DFT results

formula & symmetry & theory & result \\
\hline
Ni$_3$Ir$_2$B$_2$ & C2/m & r²SCAN & unscreened plasma energy of the conduction electrons 4.09 eV; minimum unscreened ħω_p over polarizations 3.42 eV; energy of the lowest-lying plasmon 23.57 eV; localized surface plasmon resonance quality factor −ε$_1$/ε$_2$ at 633 nm 0.32; solar-weighted absorptance of an optically thick sample 37 %; luminous transmittance of a 10 nm thick film 27 % \\
MgZrAs & P4/nmm & r²SCAN & unscreened plasma energy of the conduction electrons 4.91 eV; minimum unscreened ħω_p over polarizations 4.04 eV; energy of the lowest-lying plasmon 16.95 eV; solar-weighted absorptance of an optically thick sample 50 %; luminous transmittance of a 10 nm thick film 31 %; width of the photon-energy range with hyperbolic dispersion 0.00 eV \\
LaPd$_4$Bi & F$\bar{4}$3m & r²SCAN & unscreened plasma energy of the conduction electrons 3.07 eV; energy of the lowest-lying plasmon 9.42 eV; solar-weighted absorptance of an optically thick sample 44 %; luminous transmittance of a 10 nm thick film 23 %; mean ε2 over 800–2500 nm (interband only, no Drude term) 34 \\
W$_8$Ru & I4/mmm & r²SCAN & unscreened plasma energy of the conduction electrons 5.71 eV; minimum unscreened ħω_p over polarizations 5.45 eV; energy of the lowest-lying plasmon 10.48 eV; solar-weighted absorptance of an optically thick sample 35 %; luminous transmittance of a 10 nm thick film 19 %; width of the photon-energy range with hyperbolic dispersion 0.00 eV \\
ZrTi$_2$C$_2$ & R$\bar{3}$m & r²SCAN & unscreened plasma energy of the conduction electrons 3.21 eV; minimum unscreened ħω_p over polarizations 2.70 eV; energy of the lowest-lying plasmon 9.14 eV; solar-weighted absorptance of an optically thick sample 51 %; luminous transmittance of a 10 nm thick film 30 %; width of the photon-energy range with hyperbolic dispersion 0.00 eV \\
Sr2Mg2Cu & C2/c & r²SCAN & unscreened plasma energy of the conduction electrons 3.37 eV; minimum unscreened ħω_p over polarizations 2.73 eV; energy of the lowest-lying plasmon 9.18 eV; localized surface plasmon resonance quality factor −ε$_1$/ε$_2$ at 633 nm 1.1; solar-weighted absorptance of an optically thick sample 29 %; luminous transmittance of a 10 nm thick film 43 % \\
CaHfTiIr2 & I-4m2 & r²SCAN & unscreened plasma energy of the conduction electrons 3.41 eV; minimum unscreened ħω_p over polarizations 3.12 eV; energy of the lowest-lying plasmon 11.03 eV; solar-weighted absorptance of an optically thick sample 51 %; luminous transmittance of a 10 nm thick film 31 %; width of the photon-energy range with hyperbolic dispersion 0.00 eV \\
La$_3$Pd$_7$Ge$_4$ & C2/m & r²SCAN & unscreened plasma energy of the conduction electrons 2.67 eV; minimum unscreened ħω_p over polarizations 2.33 eV; energy of the lowest-lying plasmon 12.98 eV; solar-weighted absorptance of an optically thick sample 46 %; luminous transmittance of a 10 nm thick film 27 %; width of the photon-energy range with hyperbolic dispersion 0.00 eV \\
SrYPt4Si4 & P4mm & r²SCAN & unscreened plasma energy of the conduction electrons 4.74 eV; minimum unscreened ħω_p over polarizations 2.08 eV; energy of the lowest-lying plasmon 17.28 eV; localized surface plasmon resonance quality factor −ε$_1$/ε$_2$ at 633 nm 0.57; solar-weighted absorptance of an optically thick sample 39 %; luminous transmittance of a 10 nm thick film 41 % \\
ScWIr$_6$ & P4/mmm & r²SCAN & unscreened plasma energy of the conduction electrons 5.38 eV; energy of the lowest-lying plasmon 13.68 eV; solar-weighted absorptance of an optically thick sample 38 %; luminous transmittance of a 10 nm thick film 9 %; width of the photon-energy range with hyperbolic dispersion 0.00 eV; mean ε2 over 800–2500 nm (interband only, no Drude term) 34 \\
Ag$_5$F & Cmmm & r²SCAN & unscreened plasma energy of the conduction electrons 6.05 eV; minimum unscreened ħω_p over polarizations 4.84 eV; localized surface plasmon resonance quality factor −ε$_1$/ε$_2$ at 633 nm 1.5; solar-weighted absorptance of an optically thick sample 32 %; luminous transmittance of a 10 nm thick film 62 %; width of the photon-energy range with hyperbolic dispersion 0.00 eV \\
Ba$_2$PtSb$_3$ & Fmmm & r2SCAN+rVV10 & unscreened plasma energy of the conduction electrons 2.66 eV; minimum unscreened ħω_p over polarizations 1.20 eV; energy of the lowest-lying plasmon 10.93 eV; solar-weighted absorptance of an optically thick sample 56 %; luminous transmittance of a 10 nm thick film 29 %; width of the photon-energy range with hyperbolic dispersion 0.00 eV \\